First-principles data

r2SCAN meta-GGA predicts that monoclinic Cu2S3Si (Cc) has a unit cell volume of 417.4 Å³ and a number of formula units Z of 4.
r2SCAN meta-GGA gives trigonal Au2Ge2HfY (P-3m1) (remark: doubtful: it relaxed to a cell whose proportions differ from the given one's by over 8%) a unit cell volume (Z = 1) of 119.9 Å³ and a volume per atom of 19.98 Å³.
PET-OMAD-S (machine-learned potential) predicts that orthorhombic AuSb4 (Ccce) has a unit cell volume (20 atoms) of 519.1 Å³.
r2SCAN+rVV10 predicts that monoclinic Ni2STe (C2/m) has a unit cell volume of 1095 Å³, a number of formula units Z of 16 and a volume per atom of 17.11 Å³.
SevenNet-l3i5 (machine-learned potential) gives rhombohedral F3SSe2Y3 (R32) a unit cell volume (hexagonal axes, 27 atoms) of 485.3 Å³ and a volume per atom of 17.97 Å³.
HSE06 hybrid DFT gives orthorhombic GeMnNb2 (Ama2) (remark: doubtful: a missing or small moment may come from starting with too little spin, or none) a unit cell volume of 237.5 Å³ and a number of formula units Z of 4.
r2SCAN meta-GGA predicts that orthorhombic B16Cr3Ta4V13 (Pmmm) has a unit cell volume of 356.0 Å³, a number of formula units Z of 1 and a volume per atom of 9.890 Å³.
DFT (PBEsol) gives β-Cr2O7P2 (remark: not the ground state) a unit cell volume of 259.2 Å³ and a number of atoms in the cell of 22.
DFT (PBEsol) predicts that monoclinic AuCuRb2S2 (C2/m) has a unit cell volume of 374.1 Å³ and a number of atoms in the cell of 12.
r2SCAN+rVV10 predicts that 1T-PtSe2 (remark: doubtful: it relaxed to a cell whose proportions differ from the given one's by over 8%) has a unit cell volume (3 atoms) of 63.96 Å³.
r2SCAN meta-GGA gives CsLuS2 (P63/mmc) a unit cell volume of 222.0 Å³, a number of formula units Z of 2 and a volume per atom of 27.75 Å³.
r2SCAN meta-GGA gives cubic Au2MgY (Fm-3m) a unit cell volume (16 atoms) of 327.8 Å³.
r2SCAN meta-GGA gives cubic AlRh2Sc (Fm-3m) a unit cell volume of 236.5 Å³ and a number of formula units Z of 4.
revTPSS gives orthorhombic CaN2Si (Pbca) a unit cell volume of 775.0 Å³ and a number of atoms in the cell of 64.
r2SCAN0 predicts that orthorhombic Be2MgO3 (Cmc2_1) has a unit cell volume (24 atoms) of 192.5 Å³.
DFT (PBEsol) predicts that orthorhombic MgO6PbZr2 (Pmm2) has a unit cell volume of 142.2 Å³, a number of formula units Z of 1 and a volume per atom of 14.22 Å³.
r2SCAN meta-GGA predicts that orthorhombic B4MgY (Cmmm) has a unit cell volume (Z = 4) of 259.2 Å³.
r2SCAN+U predicts that congolite (B7ClFe3O13) has a unit cell volume (hexagonal axes) of 1361 Å³ and a number of formula units Z of 6.
DFT (PBE) predicts that monoclinic Ag2CdSn (P2_1/m) has a unit cell volume (Z = 2) of 168.1 Å³ and a volume per atom of 21.01 Å³.
DFT (PBEsol) predicts that orthorhombic InLuO3 (Imma) has a unit cell volume of 262.0 Å³, a number of formula units Z of 4 and a volume per atom of 13.10 Å³.
HSE06 hybrid DFT gives Mg4Nb2O9 (P-3c1) a unit cell volume of 321.6 Å³ and a number of atoms in the cell of 30.
r2SCAN+D3(BJ) gives rhombohedral CO2 (R-3c) a unit cell volume (hexagonal axes, Z = 24) of 1002 Å³.
r2SCAN meta-GGA predicts that tetragonal Ge2LaMg4 (P4_2/mnm) has a unit cell volume (Z = 2) of 312.2 Å³ and a volume per atom of 22.30 Å³.
r2SCAN meta-GGA predicts that A15 GeV3 (Pm-3n) has a unit cell volume of 106.2 Å³, a number of formula units Z of 2 and a volume per atom of 13.27 Å³.